Computed values

Y in place of Ni at the interface of NiSi(101) on Si(111), 0.97×10¹⁴ per cm² by r²SCAN (remark: another sort of site lies lower; an idealized interface; this method failed its lab check) -> dopant energy at the interface relative to that in bulk NiSi -3.35 eV, change in n-type Schottky barrier height (doped − undoped) -0.05 eV
boron-doped CoSi2/Si(111) interface of type B, with the dopant on Si sites, 0.65×10¹⁴ per cm² by r²SCAN (remark: another sort of site lies lower; the contact is strongly strained; an idealized interface; this method failed its lab check) -> dopant segregation energy (interface minus Si bulk) -0.18 eV, dopant energy at the interface relative to that in bulk CoSi2 -0.81 eV
interfacial Fe interstitial in the abrupt model of SiO2 on Si(001), 1.69×10¹⁴ per cm² by HSE (remark: an idealized interface; this method failed its lab check) -> dopant segregation energy (interface minus Si bulk) 0.17 eV, ΔV_dopant (electron energy, SiO2 − Si) -0.06 eV
interstitial F at the SiO2/4H-SiC(0001) interface, 1.74×10¹⁴ per cm² by r²SCAN (remark: a nearly equal site gives another shift; an idealized interface; this method failed its lab check) -> E_interface − E_bulk(4H-SiC) of the dopant -2.86 eV, upward shift of the SiO2 band edges relative to those of SiC caused by the dopant 0.00 eV
substitutional Al on the Si site at the C49-TiSi2(021)/Si(110) interface, 1.19×10¹⁴ per cm² by HSE (remark: the contact is strongly strained; the reference site may not be converged; an idealized interface; the same calculation in r2SCAN failed its lab check) -> dopant segregation energy (interface minus Si bulk) -1.41 eV, impurity segregation energy at the interface with respect to the C49-TiSi2 bulk -0.13 eV, energy change on moving the impurity from the interior of Si to the interior of C49-TiSi2 -1.28 eV
Li_i at the Si0.75Ge0.25/Si(110) heterointerface, 0.6×10¹⁴ per cm² by r²SCAN (remark: the alloy is an ordered stand-in) -> dopant segregation energy (interface minus Si bulk) -0.08 eV, dopant energy at the interface relative to that in bulk Si0.75Ge0.25 0.02 eV
(010)-oriented HfSi2 contact on (001)-oriented silicon, with antimony substituted for silicon at the interface, 1.69×10¹⁴ per cm² by HSE (remark: the contact is strongly strained; an idealized interface; the same calculation in r2SCAN failed its lab check) -> dopant segregation energy (interface minus Si bulk) -0.87 eV, dopant energy at the interface relative to that in bulk HfSi2 0.09 eV, solute partitioning energy from silicon into HfSi2 -0.96 eV
C49-TiSi2(010)/Si0.5Ge0.5(001) interface with interstitial chlorine, 0.81×10¹⁴ per cm² by r²SCAN (remark: an idealized interface; this method failed its lab check) -> dopant energy at the interface relative to that in bulk Si0.5Ge0.5 -2.96 eV, impurity segregation energy at the interface with respect to the C49-TiSi2 bulk -6.97 eV